Calculated properties

At the DFT-r2SCAN level, SrCaZnP2 (#36) (T = 300 K) shows a median speed (heat carriers along the best direction) of 2.0 km/s and a median lifetime (heat carriers along the best direction) of 5.7 ps.
At the DFT-r2SCAN level, K2CdP2O7 (C2/c) (at 300 K) shows a median speed (heat carriers) of 2.3 km/s.
At the r2SCAN+rVV10 level, I-Cu2WSe4 (T = 300 K) shows a median speed (heat carriers along the worst direction) of 1.0 km/s and a median lifetime (heat carriers along the worst direction) of 47 ps.
According to DFT-r2SCAN, ThAgPO (#129) (T = 300 K) (remark: These force constants put the top of the spectrum at 499 cm⁻¹, where frozen waves give 563, so the fit is doubtful) has a median speed (heat carriers along the worst direction) of 1.5 km/s and a median lifetime (heat carriers along the worst direction) of 23 ps.
At the r2SCAN+rVV10 level, In2AlAsSe3 (#8) (T = 600 K) shows a median speed (heat carriers along the best direction) of 1.4 km/s and a median lifetime (heat carriers along the best direction) of 9.0 ps.
At the DFT-r2SCAN level, K2Sn2Si2O7 (P-3m1) (at 600 K) shows a median speed (heat carriers along the best direction) of 2.3 km/s and a median lifetime (heat carriers along the best direction) of 3.3 ps.
At the DFT-r2SCAN level, Al5As3S3 (#25) (T = 600 K) shows a median speed (heat carriers along the worst direction) of 1.7 km/s and a median lifetime (heat carriers along the worst direction) of 39 ps.
According to r2SCAN+rVV10, K2NaAlP2 (#72) (T = 300 K) has a median speed (heat carriers along the best direction) of 2.2 km/s and a median lifetime (heat carriers along the best direction) of 7.1 ps.
According to DFT-r2SCAN, Ga2Al2GeO8 (C2/m) (at 600 K) has a median speed (heat carriers along the worst direction) of 3.2 km/s and a median lifetime (heat carriers along the worst direction) of 9.1 ps.
At the r2SCAN+rVV10 level, AlSe (C2/m) (at 600 K) shows a median speed (heat carriers along the worst direction) of 0.96 km/s and a median lifetime (heat carriers along the worst direction) of 17 ps.
According to r2SCAN+rVV10, NbSe2Br2 (#12) (T = 600 K) has a median speed (heat carriers along the best direction) of 2.1 km/s and a median lifetime (heat carriers along the best direction) of 8.7 ps.
According to r2SCAN+rVV10, CsTlY2S4 (#187) (T = 300 K) has a median speed (heat carriers along the best direction) of 1.7 km/s and a median lifetime (heat carriers along the best direction) of 4.8 ps.